Calculated properties

According to r2SCAN meta-GGA, MoSc5N6 (131) (C2/m) has a work function of 2.71 eV.
At the r2SCAN meta-GGA level, Nb5Ge3 (101) (I4/mcm) (top layer Nb, then Ge) shows a work function of 4.02 eV.
According to BEEF-vdW, NiRu4V3 (100) (I4/mmm) (10.5 Å film) has a work function of 4.93 eV.
According to r2SCAN meta-GGA, the (20-1) surface of CoFe2Se4 (C2/m) (ending in Se over Se and Fe) has a work function of 5.10 eV.
At the r2SCAN meta-GGA level, the (110) surface of Zr3ReOsSi2 (I41md) shows a work function of 4.39 eV.
According to r2SCAN meta-GGA, Rh4YB4 (001) (P4_2/nmc) (top layer Rh2B2, then Rh2B2) has a work function of 4.81 eV.
According to DFT (PBEsol), Mo2W2Ta3 (010) (P-1) (11.9 Å film) has a work function of 4.22 eV.
According to r2SCAN meta-GGA, Al7Ba2Si (001) (P-4m2) (top layer Ba, then Al and 2 Al) has a work function of 2.01 eV.
At the r2SCAN meta-GGA level, GeMoO4 (100) (I4_1md) shows a work function of 5.12 eV.
At the r2SCAN meta-GGA level, W3TiN4 (100) (Pm-3m) (top layer W2N2, then TiWN2) shows a work function of 3.42 eV.
According to r2SCAN+rVV10, Sn4As3 (10-14) (R-3m) has a work function of 4.31 eV.
At the r2SCAN meta-GGA level, Zn2TiMg (100) (P4/mmm) (top layer TiZn, then MgZn) shows a work function of 4.25 eV.
At the r2SCAN meta-GGA level, V3Ga2MgO8 (110) (C2/m) (top layer Ga, then 4 O) shows a work function of 4.51 eV.
At the AM05 level, a two-dimensional structure of TaZrHfS6 (-1.2% biaxial strain in its plane) (remark: doubtful) shows a work function of 5.34 eV.
According to r2SCAN meta-GGA, the (010) surface of Hf3C2 (Fddd) has a work function of 3.58 eV.
At the r2SCAN meta-GGA level, Ir3ZrB4 (11-20) (P6_3/m) (top layer half a layer of B, then half a layer of Ir and Ir) shows a work function of 4.78 eV.